Calculated properties

HSE gives interstitial gallium in InGaN₂ [Pmc2₁] (remark: further charges may be stable) a (+3/+2) level relative to the valence band maximum of 1.49 eV, a (+3/+2) level's depth below the conduction band minimum of 0.10 eV, a (+2/+1) level relative to the valence band maximum of 1.54 eV, a (+2/+1) level's depth below the conduction band minimum of 0.05 eV, a (+1/0) level relative to the valence band maximum of 1.57 eV and a (+1/0) level's depth below the conduction band minimum of 0.01 eV.
HSE predicts that nitrogen replacing tellurium in Sc₂TeSe₂ [Immm] has a (0/−1) level relative to the valence band maximum of 0.00 eV and a (0/−1) level's depth below the conduction band minimum of 1.34 eV.
r²SCAN with HSE06 band edges gives interstitial aluminum in α-Li₃AlF₆ (remark: further charges may be stable) a (−2/−3) level relative to the valence band maximum of 10.29 eV and a (−2/−3) level's depth below the conduction band minimum of 0.41 eV.
HSE predicts that interstitial oxygen in calcite-type ZnCO₃ (remark: further charges may be stable) has a (+1/0) level relative to the valence band maximum of 0.35 eV, a (+1/0) level's depth below the conduction band minimum of 5.47 eV, a (0/−2) level relative to the valence band maximum of 2.79 eV and a (0/−2) level's depth below the conduction band minimum of 3.04 eV.
r²SCAN with HSE06 band edges predicts that cobalt replacing silicon in wurtzite SiC has a (+1/0) level relative to the valence band maximum of 1.25 eV, a (+1/0) level's depth below the conduction band minimum of 1.92 eV, a (0/−1) level relative to the valence band maximum of 1.66 eV, a (0/−1) level's depth below the conduction band minimum of 1.51 eV, a (−1/−2) level relative to the valence band maximum of 2.09 eV and a (−1/−2) level's depth below the conduction band minimum of 1.07 eV.
HSE gives interstitial hydrogen in HgP₂ [Pna2₁] a (+1/−1) level relative to the valence band maximum of 1.32 eV and a (+1/−1) level's depth below the conduction band minimum of 0.60 eV.
r²SCAN with HSE06 band edges predicts that chlorine replacing oxygen in Sr₃WO₆ [R-3] (site 18f at 0.03 0.18 0.41) (remark: further charges may be stable) has a (+1/0) level relative to the valence band maximum of 3.63 eV and a (+1/0) level's depth below the conduction band minimum of 1.10 eV.
DD-RSH-CAM gives a selenium vacancy in RbAuSe [Cmcm] a (+1/0) level relative to the valence band maximum of 0.40 eV, a (+1/0) level's depth below the conduction band minimum of 3.08 eV, a (0/−2) level relative to the valence band maximum of 3.23 eV and a (0/−2) level's depth below the conduction band minimum of 0.26 eV.
HSE gives a $\mathrm{Mg_{i}}$ center in a-O-In-Ga-Zn (14.3 at.% In, 14.3 at.% Ga and 14.3 at.% Zn, balance O) (site-averaged) (remark: this method failed its lab check; a learned potential made the glass; only 1 of 6 sites gave a value) a (+2/0) level relative to the valence band maximum of 3.12 eV and a (+2/0) level's depth below the conduction band minimum of -0.34 eV.
HSE predicts that magnesium replacing antimony in Sb₂S₃ [P-1] (site 2i at 0.39 0.37 0.83) has a (+1/−1) level relative to the valence band maximum of 0.92 eV and a (+1/−1) level's depth below the conduction band minimum of 1.52 eV.
HSE gives a zinc vacancy in BaZnF₄ [Cmc2₁] (remark: further charges may be stable) a (0/−2) level relative to the valence band maximum of 0.87 eV and a (0/−2) level's depth below the conduction band minimum of 6.26 eV.
HSE gives an oxygen vacancy in alpha-PbO2-type GeO₂ (remark: further charges may be stable) a (+2/0) level relative to the valence band maximum of 2.86 eV and a (+2/0) level's depth below the conduction band minimum of 1.11 eV.